Calculated properties

According to r2SCAN+rVV10, germanium-tellurium-sulfur glass (8 at.% Ge, 9 at.% Te and 83 at.% S) (remark: a learned potential made the glass; its conductivities tend to be high) has a κ<sub>min</sub> (Cahill-Pohl, 300 K) of 0.31 W/mK, a high-temperature limit of the Cahill-Pohl minimum thermal conductivity of 0.32 W/mK, a v<sub>L</sub> of 2.52 km s⁻¹ and a shear wave speed of 1.35 km s⁻¹.